Calculated properties

Rb2TeS2 in Cmc2_1; r²SCAN; volume of the conventional unit cell (Z = 4): 659.1 Å³
Ga4AlSb5 in Imm2; HSE06; unit cell volume: 580.4 Å³; number of formula units Z: 2
zinc-blende cadmium sulphide in F-43m; MACE-MPA-0 (machine-learned potential); volume of the unit cell (8 atoms): 210.4 Å³; volume per atom: 26.30 Å³
H-LaBO3 in P21/m; r²SCAN; unit cell volume: 128.4 Å³; number of formula units Z: 2; volume per atom: 12.84 Å³
Mg3PbO in Pm-3m; r2SCAN+rVV10; volume of the unit cell: 82.55 Å³; number of atoms in the cell: 5
paraelectric lithium niobate; GGA-PBEsol; unit-cell volume (hexagonal axes): 316.9 Å³; number of atoms in the cell: 30; volume per atom: 10.56 Å³
SrNi4Zn8 in I4/mmm; r²SCAN; unit cell volume: 370.8 Å³; number of formula units Z: 2; volume per atom: 14.26 Å³
Ba2MnZn2P2O2 in I4/mmm; HSE06; cell volume V (Z = 2): 336.3 Å³
PbCdTe2 in R-3m; PET-MAD-S 1.6 (machine-learned potential); conventional cell volume (hexagonal axes, 12 atoms): 377.4 Å³
YPdF6 in P-1; r²SCAN; unit cell volume (Z = 1): 118.6 Å³
MnFe2Ni3 in Pmma; PET-OMat-S (machine-learned potential); conventional cell volume (Z = 2): 136.0 Å³
Ag2PbAsI in P3m1; GGA-PBEsol; volume of the conventional unit cell: 133.7 Å³; number of atoms in the cell: 5; volume per atom: 26.73 Å³
PbCdSTe in R3m; GGA-PBEsol; unit cell volume (hexagonal axes, 24 atoms): 810.7 Å³
Bi2Ti2PoS4 in P-6m2; r2SCAN+D4; unit-cell volume (9 atoms): 217.0 Å³
Sn3Pb2Si3 in P3m1; PET-OMat-S (machine-learned potential); unit-cell volume: 252.9 Å³; number of formula units Z: 1
Sc2Zn16Ge in R3m; r²SCAN; unit cell volume (hexagonal axes, Z = 3): 862.4 Å³
Ni2AuAlSb2 in R3m; MACE-MPA-0 (machine-learned potential); conventional cell volume (hexagonal axes): 329.8 Å³; number of atoms in the cell: 18; volume per atom: 18.32 Å³
FrKCl2 in R-3m; HSE06; cell volume V (hexagonal axes, Z = 3): 464.3 Å³
SiGe in Pnma; MACE-MPA-0 (machine-learned potential); cell volume (8 atoms): 174.9 Å³
TlPbSbBr6 in P-31c; r2SCAN+rVV10; unit cell volume (18 atoms): 667.3 Å³
CaZnPb2As4 in I-4; GGA-PBEsol; volume of the conventional unit cell: 475.8 Å³; number of atoms in the cell: 16
Ca6As3BrCl2 in P31m; PET-OMat-S (machine-learned potential); conventional cell volume (12 atoms): 373.0 Å³
B19 VPt in Pmma; LAK; unit cell volume: 57.61 Å³; number of formula units Z: 2
CaGeC2O6 in R-3; GGA-PBEsol; volume of the conventional unit cell (hexagonal axes, 30 atoms): 360.2 Å³
LaIrGa3 in Fmm2; OFR2; unit cell volume: 388.0 Å³; number of atoms in the cell: 20
HgZnTeSe in P3m1; PET-OMAD-S+D3(BJ) (machine-learned potential); unit cell volume: 109.0 Å³; number of formula units Z: 1
Li2PtH6 (lithium hexahydridoplatinate(IV)) in Fm-3m; CHGNet 0.3.0 (machine-learned potential); unit cell volume (Z = 4): 305.5 Å³
AlB2-type YB2 in P6/mmm; AM05; unit-cell volume (3 atoms): 35.35 Å³
CsRb3P2Br10 in Pmm2; r2SCAN+D4; conventional cell volume: 573.7 Å³; number of formula units Z: 1
tetragonal PTO; r²SCAN (remark: doubtful: it relaxed to a cell whose proportions differ from the given one's by over 8%); volume of the conventional unit cell: 64.37 Å³; number of formula units Z: 1
MoWAu10 in C2/m; MACE-MPA-0 (machine-learned potential); volume of the unit cell: 424.8 Å³; number of formula units Z: 2
SnCd4Se2Te3 in R3m; PET-MAD-S 1.6 (machine-learned potential); conventional cell volume (hexagonal axes): 801.9 Å³; number of atoms in the cell: 30